DFT results

- SiTeS [#14]: r2SCAN+rVV10 net magnetic moment 0.00 μB/formula unit
- CoMoN2 [#194]: r2SCAN meta-GGA (remark: the magnetic order is undecided) net magnetic moment 0.00 μB/formula unit
- MgGa3GeP5 [I-42d]: r2SCAN meta-GGA net magnetic moment 0.00 μB/formula unit
- Sm2Mn3Sb4S12 [#12]: optB86b-vdW (remark: in its own antiferromagnetic order; 4f moments left out) net magnetic moment 0.00 μB/formula unit
- NbMo2Se4Te2 [#187]: DFT-LDA net magnetic moment 0.01 μB/formula unit
- AgO [#84]: r2SCAN meta-GGA net magnetic moment 0.00 μB/formula unit
- Gd(OH)S [#11]: r2SCAN meta-GGA net magnetic moment 0.00 μB/formula unit
- CoPdAg2In [P3m1]: DFT-LDA (remark: another spin order may be lower) net magnetic moment 1.82 μB/formula unit